First-principles data

* Zr2SiAsPo2 (P-4m2): r²SCAN+rVV10 total spin moment 0.00 μB/formula unit
* Rb2PbO3 (Cmc21): DFT-PBE total spin moment 0.00 μB/formula unit
* MgZnGa6 (Fm-3m): DFT (r2SCAN) total spin moment 0.00 μB/formula unit
* NiAs-type FeTe: rSCAN (remark: other calculations of this phase find no net moment) total spin moment 2.33 μB/formula unit
* double perovskite Sr2FeCoO6 (Fm-3m): DFT-PBE total spin moment 5.58 μB/formula unit
* Sc3BBi (Pm-3m): DFT (r2SCAN) total spin moment 0.00 μB/formula unit
* Mg2NiRh4PtB2 (P4/mbm): DFT (r2SCAN) total spin moment 1.56 μB/formula unit
* TiMn3RuP4 (C2/m): r²SCAN+rVV10 total spin moment 0.19 μB/formula unit
* MnCoSn4 (I422): DFT (r2SCAN) (remark: not the ground state) total spin moment 4.21 μB/formula unit
* Sr4Zr3Ti3O16 (I-4m2): DFT (r2SCAN) total spin moment 0.00 μB/formula unit
* Sr2ZrRuO6 (I4/m): DFT (LDA) (remark: another spin order may be lower) total spin moment 1.97 μB/formula unit
* UNi4Zn (F-43m): DFT (r2SCAN) total spin moment 0.00 μB/formula unit
* CdZnGaAlSbAsS2 (P21): DFT (r2SCAN) total spin moment 0.00 μB/formula unit
* LiNbO3-type ZnSnO3 (R3c): DFT (r2SCAN) total spin moment 0.00 μB/formula unit
* GaS (C2/m): HSE06+D3 total spin moment 0.00 μB/formula unit
* La(HCO2)3 (R3m): r²SCAN+rVV10 total spin moment 0.00 μB/formula unit